Computed values

| Crystal | Symmetry | Functional | Remark | Result |
|---|---|---|---|---|
| HfTi₃Si₈ | C222 | PET-OMat-S (machine-learned potential) | - | volume of the conventional unit cell 352.8 Å³; number of formula units Z 2 |
| Ta₂S₅ | Immm | r2SCAN+rVV10 | - | volume of the unit cell 299.6 Å³; number of atoms in the cell 14 |
| Te₂MoSe₉ | Cmmm | PET-MAD-S 1.6 (machine-learned potential) | - | volume of the conventional unit cell 911.7 Å³; number of atoms in the cell 24 |
| ZrHf₃O₈ | Cmmm | LDA | - | unit cell volume 293.8 Å³; number of formula units Z 2; volume per atom 12.24 Å³ |
| Tc₃O₈ | Pmma | r²SCAN | - | unit cell volume (Z = 4) 534.6 Å³ |
| MoNi5 | P-62m | GGA-PBEsol | - | conventional cell volume 66.43 Å³; number of formula units Z 1 |
| SrPb₂Te₃ | P-3m1 | rSCAN | - | conventional cell volume 216.6 Å³; number of atoms in the cell 6 |
| Zn2CdF2Br4 | I4/mmm | LDA | - | unit cell volume 421.9 Å³; number of formula units Z 2 |
| La₄Pd₂Zn₃Ag₃ | Fmm2 | SCAN+rVV10 | - | conventional cell volume 1100 Å³; number of atoms in the cell 48 |
| scheelite-type KTcO₄ | I4₁/a | GGA-PBEsol | - | cell volume (Z = 4) 402.6 Å³; volume per atom 16.78 Å³ |
| NaLiZnTe₂ | P3m1 | HSE | - | volume of the unit cell 132.3 Å³; number of formula units Z 1 |
| BaMg₂As₂ | C2/m | LDA | - | unit cell volume (10 atoms) 257.1 Å³ |
| Ca₃In₂Ge | Cmmm | BEEF-vdW | - | unit cell volume (12 atoms) 334.1 Å³ |
| RuCo₂Ir₂ZnGa₂ | P4mm | BEEF-vdW | - | unit cell volume (8 atoms) 108.6 Å³ |
| TiZrN₂ | P4/mmm | PET-OMAD-S (machine-learned potential) | - | unit cell volume 42.61 Å³; number of formula units Z 1 |
| Sb₂Se₂S | R-3m | HSE06+D3 | - | unit cell volume (hexagonal axes) 367.7 Å³; number of formula units Z 3 |
| Hf₃GeSn₂ | P3m1 | r²SCAN | - | unit cell volume 337.0 Å³; number of formula units Z 2 |
| LiYS₂ | P-3m1 | MS2 | - | unit cell volume 81.84 Å³; number of formula units Z 1 |
| TiWV₂C₄ | C2/m | PET-OMat-S (machine-learned potential) | - | unit-cell volume (Z = 2) 154.5 Å³ |
| TiNiCo₄ | F-43m | r²SCAN | doubtful | unit cell volume 283.1 Å³; number of formula units Z 4 |
| PtAuF₄ | C2/m | LDA | - | volume of the unit cell (12 atoms) 174.2 Å³ |
| AlIn₄GaSe₆ | Cm | r2SCAN+D3(BJ) | - | conventional cell volume (24 atoms) 669.7 Å³; volume per atom 27.90 Å³ |
| SnP₂S₆ | R3 | rVV10 | - | unit cell volume (hexagonal axes, Z = 3) 622.9 Å³ |
| Zn5HgSiO8 | Immm | SevenNet-0 (machine-learned potential) | - | volume of the unit cell 338.0 Å³; number of formula units Z 2 |